Q: What does r²SCAN+rVV10 give for Sr2Ag4SnSb3 (P-4m2)?
A: The colour CIELAB (L*) is 67, the colour CIELAB (a*) is 5, the colour CIELAB (b*) is -6 and the colour CIELAB (C*) is 8.

Q: What does r2SCAN give for Mg3Pd (P63/mmc)?
A: The colour CIELAB (L*) is 84, the colour CIELAB (a*) is 3, the colour CIELAB (b*) is 2 and the colour CIELAB (C*) is 4.

Q: What does r2SCAN give for MgInSn (I4mm)?
A: The colour CIELAB (L*) is 95, the colour CIELAB (a*) is 0.00, the colour CIELAB (b*) is 0.00 and the colour CIELAB (C*) is 0.00.

Q: What does r2SCAN give for Mg3IrPd2Sn3 (P-62m)?
A: The colour CIELAB (L*) is 80, the colour CIELAB (a*) is -2, the colour CIELAB (b*) is 9 and the colour CIELAB (C*) is 10.

Task: estimate the r2SCAN result for Ti4Rh5Ga (P4/mmm).
Answer: colour CIELAB (L*) 72, colour CIELAB (a*) -1, colour CIELAB (b*) -5 and colour CIELAB (C*) 6

Task: estimate the r2SCAN result for Sc3Zn2Ga (P4/mmm).
Answer: colour CIELAB (L*) 78, colour CIELAB (a*) 1, colour CIELAB (b*) 5 and colour CIELAB (C*) 5

Q: What does r2SCAN give for CoGaAl2 (Cmcm)?
A: The colour CIELAB (L*) is 79.

Task: estimate the r2SCAN result for Li4ZnAl3 (P-4m2).
Answer: colour CIELAB (L*) 78, colour CIELAB (a*) -2, colour CIELAB (b*) -7 and colour CIELAB (C*) 8